Computed values

formula & space group & case & method & remark & result \\
\hline
AuYS$_2$ & R$\bar{3}$m, rhombohedral & Y-on-Au antisite defect (YAu), in the growth that favours it most & r2SCAN+rVV10 with HSE06 band edges & further charges may be stable & defect formation energy of the +2 charge state for E$_F$ at the valence band edge -0.07 eV; defect formation energy of the +1 charge state for E$_F$ at the valence band edge 1.29 eV; defect formation energy of the 0 charge state for E$_F$ at the valence band edge 2.80 eV \\
AgSrSF & P4/nmm, tetragonal & Cl substituting for S (ClS), in the growth that favours it most & r2SCAN with HSE06 band edges & further charges may be stable; The perfect crystal gains by a distortion that a defect or a carrier set off in another calculation, so it is probably unstable at 0 K, and these numbers are for the undistorted form & defect formation energy of the -1 charge state for E$_F$ at the valence band edge 3.96 eV \\
hexagonal GaS & - & O substituting for S (OS), in the growth that favours it most & r2SCAN+rVV10 with HSE06 band edges & - & defect formation energy of the 0 charge state for E$_F$ at the valence band edge 0.70 eV; defect formation energy of the -1 charge state for E$_F$ at the valence band edge 3.18 eV; defect formation energy of the -2 charge state for E$_F$ at the valence band edge 5.70 eV \\
Al$_2$SrS$_4$ & Fddd, orthorhombic & F substituting for S (FS), site 32h at 0.01 0.35 0.5, in the growth that favours it most & r2SCAN with HSE06 band edges & - & defect formation energy of the +1 charge state for E$_F$ at the valence band edge -1.54 eV; defect formation energy of the 0 charge state for E$_F$ at the valence band edge 2.11 eV; defect formation energy of the -1 charge state for E$_F$ at the valence band edge 5.35 eV; defect formation energy of the -2 charge state for E$_F$ at the valence band edge 10.22 eV; defect formation energy of the -3 charge state for E$_F$ at the valence band edge 15.05 eV \\